Compound	Symmetry	Functional	Result
BaCeCl5	C2/c, no. 15	r2SCAN+U	computed energy band gap 1.95 eV
Na5O6Re	C2/m, no. 12	r2SCAN	ρ_calc 4.65 g/cm^3; energy relative to the most stable decomposition products -115 meV per atom; cohesive energy per atom 4.41 eV per atom